{"formula": "WTa3Se4Te4", "sg": "P3m1, #156", "xc": "SCAN+rVV10", "unit cell volume [Å³]": 286.6, "number of formula units Z": 1}
{"formula": "vacancy-ordered double perovskite Rb2ZrCl6", "sg": "Fm-3m", "xc": "SCAN", "cell volume [Å³]": 1044, "number of formula units Z": 4}
{"formula": "AuZn8", "sg": "I4/mmm", "xc": "r²SCAN", "cell volume V [Å³]": 262.3, "number of formula units Z": 2, "volume per atom [Å³]": 14.57}
{"formula": "Sr2Ag4SnGe3", "sg": "P-4m2, #115", "xc": "r²SCAN", "unit cell volume [Å³]": 226.4, "number of formula units Z": 1}
{"formula": "V4InSnC2", "sg": "P-6m2, #187", "xc": "PET-MAD-S 1.6 (machine-learned potential)", "cell volume V (Z = 1) [Å³]": 107.0, "volume per atom [Å³]": 13.38}
{"formula": "Cd10S2Te3Se5", "sg": "Pm, #6", "xc": "GGA-PBEsol", "cell volume (20 atoms) [Å³]": 584.3}
{"formula": "Pb2GeSe3", "sg": "P-3m1, #164", "xc": "GGA-PBE", "unit-cell volume [Å³]": 164.6, "number of formula units Z": 1}
{"formula": "orthorhombic copper germanate", "xc": "rev-vdW-DF2", "cell volume (Z = 2) [Å³]": 121.1, "volume per atom [Å³]": 12.11}
{"formula": "Y2Cu2O5", "sg": "Pnma, #62", "xc": "r2SCAN+U", "unit cell volume [Å³]": 496.1, "number of formula units Z": 4}
{"formula": "Cu6Hf2TaAs6", "sg": "P-31m, #162", "xc": "PET-MAD-S 1.6 (machine-learned potential)", "volume of the unit cell [Å³]": 248.5, "number of atoms in the cell": 15}
{"formula": "cesium hexachloroplatinate", "sg": "Fm-3m, #225", "xc": "PET-MAD-S 1.6 (machine-learned potential)", "unit cell volume (Z = 4) [Å³]": 1104, "volume per atom [Å³]": 30.68}
{"formula": "cubic boron nitride", "xc": "r²SCAN", "volume of the conventional unit cell (Z = 4) [Å³]": 47.12}
{"formula": "CdB", "sg": "R-3m, #166", "xc": "r²SCAN", "unit cell volume (hexagonal axes, 12 atoms) [Å³]": 164.9}
{"formula": "GaAlO3", "sg": "R3, #146", "xc": "GGA-PBE", "volume of the conventional unit cell (hexagonal axes, Z = 6) [Å³]": 294.9, "volume per atom [Å³]": 9.829}
{"formula": "La4IrSi", "sg": "P21/m, #11", "xc": "r²SCAN", "unit cell volume (12 atoms) [Å³]": 365.4, "volume per atom [Å³]": 30.45}
{"formula": "Dy3Co2Si3", "sg": "Cmcm, #63", "xc": "r²SCAN", "unit cell volume (Z = 4) [Å³]": 579.2, "volume per atom [Å³]": 18.10}